Computed values

compound  space group  theory  result
Hf<sub>2</sub>BN  R-3m  r2SCAN meta-GGA  cell volume (hexagonal axes) 152.8 Å³; number of atoms in the cell 12
Co<sub>4</sub>InAl<sub>3</sub>  Pmmm  DFT (PBEsol)  cell volume 97.12 Å³; number of formula units Z 1